At the PET-OMAD-S (machine-learned potential) level, orthorhombic ordered Ba$_{0.5}$Ca$_{0.5}$Cu$_{2}$Si$_{2}$N (Cmmm) shows a cell volume of 370.7 Å³ and a number of atoms in the cell of 24. According to DFT-r2SCAN, rhombohedral Sr$_{4}$Te$_{3}$ (R$\bar{3}$m) has a unit cell volume (hexagonal axes) of 870.9 Å³ and a number of formula units Z of 3. At the PBE+D3(BJ) level, hexagonal B$_{4}$N$_{3}$P (P$\bar{6}$m2) shows a cell volume V of 85.54 Å³ and a number of atoms in the cell of 8. According to PET-OMAD-S (machine-learned potential), tetragonal B$_{2}$CaS$_{4}$ (I4/m) has a volume of the unit cell (14 atoms) of 250.5 Å³. At the MACE-MPA-0 (machine-learned potential) level, orthorhombic AlNbO$_{6}$Pb$_{2}$ (Pmm2) shows a volume of the unit cell (Z = 1) of 130.1 Å³. At the OFR2 level, tetragonal BaPdSi$_{3}$ (I4mm) shows a unit cell volume (Z = 2) of 195.6 Å³. At the DFT-PBE level, tetragonal Ba$_{4}$NbO$_{12}$Sn$_{2}$Ti (I4/mmm) shows a conventional cell volume of 576.2 Å³, a number of atoms in the cell of 40 and a volume per atom of 14.41 Å³. At the r2SCAN+U level, Pr2CoTiO6 (P21/c) shows a volume of the unit cell (20 atoms) of 244.6 Å³. According to DFT-r2SCAN, Cu7AuAg4Sn4 (P-43m) has a volume of the conventional unit cell of 258.1 Å³ and a number of formula units Z of 1. According to r2SCAN+rVV10, monoclinic Nb$_{2}$Ni$_{3}$P$_{4}$ (P2$_{1}$/m) has a unit cell volume (Z = 8) of 986.4 Å³. At the MACE-MPA-0 (machine-learned potential) level, cubic O$_{6}$ScSn$_{2}$Ta (Fm$\bar{3}$m) shows a cell volume V (40 atoms) of 545.9 Å³. According to DFT-PBEsol, orthorhombic C$_{5}$Hf$_{2}$NbTa$_{2}$ (Imm2) has a unit-cell volume (20 atoms) of 229.3 Å³. At the rev-vdW-DF2 level, monoclinic F$_{7}$In$_{3}$Te (Cm) shows a cell volume (22 atoms) of 499.8 Å³. According to DFT-HSE06, Sr2Au3Al (Pmm2) has a unit cell volume (Z = 1) of 155.1 Å³. According to DFT (LDA), tetragonal CuO$_{2}$Sn (P4mm) (remark: doubtful: it relaxed to a cell whose proportions differ from the given one's by over 8%) has a volume of the conventional unit cell (4 atoms) of 54.12 Å³. At the rev-vdW-DF2 level, trigonal P$_{2}$SrZn$_{2}$ (P$\bar{3}$m1) shows a volume of the conventional unit cell of 103.7 Å³ and a number of atoms in the cell of 5. At the DFT-PBEsol level, tetragonal ordered Mn$_{3}$Si$_{0.5}$Ge$_{0.5}$C (I$\bar{4}$2m) (remark: doubtful) shows a cell volume V of 207.8 Å³ and a number of atoms in the cell of 20. At the DFT-r2SCAN level, tetragonal As$_{2}$BaNiRu (I$\bar{4}$m2) shows a cell volume (Z = 2) of 207.0 Å³ and a volume per atom of 20.70 Å³. According to DFT-r2SCAN, RbNbO2Cl2 (Amm2) has a cell volume V of 264.5 Å³ and a number of formula units Z of 2. At the PET-OMat-S (machine-learned potential) level, trigonal ordered Ge$_{0.75}$Si$_{0.25}$ (P$\bar{3}$m1) shows a cell volume (8 atoms) of 183.2 Å³. At the DFT-r2SCAN level, hexagonal Nb$_{5}$ORh$_{3}$ (P6$_{3}$/mcm) shows a cell volume V (Z = 2) of 271.8 Å³. At the DFT-r2SCAN level, rhombohedral CoFe$_{3}$Mn$_{3}$ (R3m) (remark: not the ground state; doubtful) shows a cell volume V (hexagonal axes, 21 atoms) of 275.6 Å³. At the DFT-PBEsol level, monoclinic ordered Sn$_{0.25}$Si$_{0.75}$O$_{2}$ (C2/m) shows a unit cell volume (24 atoms) of 213.5 Å³. According to r2SCAN+rVV10, tetragonal Ga$_{4}$Sb$_{2}$SeSn (I$\bar{4}$2m) has a cell volume V (Z = 2) of 439.5 Å³.